Simulation summary

| Crystal | Symmetry | Method | Result |
|---|---|---|---|
| Cd3SeTe2 | #8 | PBE+D3 | cell volume 394.9 Å³; number of atoms in the cell 12 |
| V3Co2 intermetallic | #123 | PET-OMat-S (machine-learned potential) | cell volume 123.8 Å³; number of atoms in the cell 10 |
| magnesium zinc arsenide (MgZn2As2) | #137 | r2SCAN | cell volume (40 atoms) 851.6 Å³ |
| hafnium nickel germanide (Hf6NiGe2) | #189 | BEEF-vdW | cell volume (9 atoms) 172.6 Å³ |
| Ga2Al2P3Bi | P3m1 | r2SCAN | cell volume (Z = 1) 183.1 Å³ |
| Ba4BiO6 | R-3c | PBEsol | cell volume (hexagonal axes, 66 atoms) 1226 Å³ |
| VRh4 intermetallic | #87 | PBEsol | cell volume (10 atoms) 133.4 Å³ |
| Zr3HfSiC2 | #63 | MACE-MPA-0 (machine-learned potential) | cell volume (28 atoms) 445.0 Å³; volume per atom 15.89 Å³ |